rock-salt ScSe (#225) by DFT-LDA => near-Fermi-level density of states (DOS, window half-width ≈ 0.2 eV) 0.626 states/eV per atom, avg. Fermi velocity vF 6.416 10⁵ m/s
Ba4As2S (I-42d), holes by HSE06 with spin–orbit coupling => thermoelectric power at 300 K and a carrier density of 1e+18 cm⁻³ 542 μV/K, thermoelectric power at 300 K and a carrier density of 1e+19 cm⁻³ 352 μV/K, thermoelectric power at 300 K and a carrier density of 1e+20 cm⁻³ 186 μV/K, thermoelectric power at 300 K and a carrier density of 1e+21 cm⁻³ 39 μV/K
SrB2Se6 (#36) by r²SCAN+rVV10 => modulus of rigidity (G) 10.5 GPa, elastic modulus (E) 27.9 GPa, Poisson's ratio 0.33, mass density 4.39 g/cm^3, bulk modulus (K) 26.1 GPa, universal elastic anisotropy (AU) 2.8
La2OS2 (Pnma) by r²SCAN => frequency of the highest phonon mode 475 cm^-1, highest zone-centre LO frequency 475 cm^-1, average phonon frequency 200 cm^-1, Debye temperature from the mean phonon frequency 384 K, width of the widest forbidden frequency range between phonon bands 0 cm^-1, ZPVE 37.3 meV atom⁻¹
VMo4Cr intermetallic (#123) by r²SCAN => unscreened free-electron (Drude) plasma energy 7.27 eV, minimum unscreened plasma energy over polarizations 7.15 eV, energy of the lowest-lying plasmon 11.15 eV, solar energy absorption of an opaque layer 34 %, T_vis of a 10 nm film 12 %, hyperbolic bandwidth 0.00 eV
C4H14CdCl2N2O5S (#4) by HSE => theoretical E_gap 5.93 eV
BiRe2O6 (bismuth rhenium oxide) (#15), free carriers (electrons) by HSE06 with spin–orbit coupling => peak τ-scaled power factor σS²/τ at 300 K 1.1 ×10¹⁰ W/(m K² s), peak τ-scaled power factor σS²/τ at 600 K 1.5 ×10¹⁰ W/(m K² s), peak τ-scaled power factor σS²/τ at 900 K 0.54 ×10¹⁰ W/(m K² s)
La4Co2Ag intermetallic (#63) by r²SCAN => hyperbolic bandwidth 0.00 eV, mean interband ε″ (800–2500 nm) 49
BeCd3TeS3 (#38) by GGA-PBEsol => theoretical lowest direct band-gap energy E_dir 1.052 eV
Sc2PaMoO8 (scandium protactinium molybdenum oxide) (#65) by HSE => theoretical Eg (direct) 2.11 eV
Rb2CdGeTe4 (I-42m) by HSE => theoretical E_gap 1.30 eV
Ho3GaO6 (Cmc21) by r²SCANh => ε(0) 12.8
Cs2Zr(AsO4)2 (#147) by r²SCAN => hole effective mass in the ab plane 20 m₀, c-axis hole effective mass 38 m₀
NbNiAuZn intermetallic (#99) by r²SCAN => Bader volume averaged over Nb sites 14.3 Å^3, Bader volume averaged over Ni sites 13.2 Å^3, Bader volume averaged over Au sites 19.4 Å^3, Bader volume averaged over Zn sites 11.6 Å^3
VHTe2 (R3m) by r²SCAN+rVV10 => mean Bader charge on vanadium atoms 1.19 e, mean Bader charge on hydrogen atoms -0.43 e, mean Bader charge on tellurium atoms -0.38 e
Ir8C (Fm-3m), no spin by r²SCAN => enthalpy of formation 0.31 eV atom⁻¹
ordered PbSe0.5Te0.25S0.25 (#8) by GGA-PBEsol => G_VRH 29.03 GPa, Young's modulus (Voigt–Reuss–Hill average) 73.46 GPa, highest zone-center phonon frequency of the computed cell 172.4 cm^-1, enthalpy of mixing ΔH_mix from the C2/m end members Pb2SeTe and Pb2SeS 5.552 meV atom⁻¹, VRH Poisson's ratio 0.265, polycrystalline longitudinal sound velocity 3.319 km/s
ordered Cs0.25Rb0.25K0.5I (#10) by r²SCAN+rVV10 => enthalpy of formation -1.71 eV atom⁻¹
Ca3Cu3Ga8 intermetallic (#71) by r²SCAN => Re(ε) at 633 nm -1.2, imaginary part of the relative permittivity at 633 nm 24
In2PuO6 (indium plutonium oxide) (#136) by r²SCAN+U => volume per atom 13.4 Å³/atom
SrCr4S7 (P21) by r²SCAN => theoretical E_gap 0.99 eV
Ti2PtGa2 (P4/mbm) by r²SCAN => (ρλ)_max (worst transport axis) 33.2 ×10⁻¹⁶ Ω m²
Ba5Bi6 intermetallic (#43) by r²SCAN+rVV10 => theoretical E_gap 0.59 eV
HgAl2SiP4 (#121), (102) surface by r²SCAN => surface ionization energy 5.64 eV
BaRhGe3 (barium rhodium germanide) (#107), (101) surface, terminated by a half layer of Ba, with Ge and Rh beneath and, on the other side, terminated by a half layer of Ba, with Ge and Ge beneath by r²SCAN => average surface energy of the two slab faces 0.94 J m⁻², average tensile surface stress (τ11 + τ22)/2 1.8 N/m
ordered Zn0.5Cd0.5At2 (#17), +1.8% shear strain between [010] and [001] by r²SCAN => strain-induced change in total energy 0.402 meV atom⁻¹, σ_shear 0.160 GPa
La2Pd3Al4Ge (P-4m2) by r²SCAN => hyperbolic bandwidth 0.00 eV, mean interband ε″ (800–2500 nm) 39
Nb(SeO3)F3 (#143), (10-12) surface by r²SCAN+rVV10 => specific surface energy 0.43 J m⁻²
Cd4Zn3S6Se (#160) by r²SCAN => volume per atom 23.2 Å³/atom
zinc-blende BP (F-43m) by r²SCAN => conduction band edge slope dE_c/dT at 300 K with fixed lattice parameters -0.07 meV/K, zero-point renormalization of the conduction band minimum at fixed lattice parameters -48 meV, conduction band edge shift at 300 K (fixed lattice) -57 meV
ordered Mg0.5Zn0.5SiP2 (#82) by HLE16 => theoretical lowest direct band-gap energy E_dir 2.509 eV
SnTeS4 (#164) by r²SCAN+rVV10 => volume per atom 23.8 Å³/atom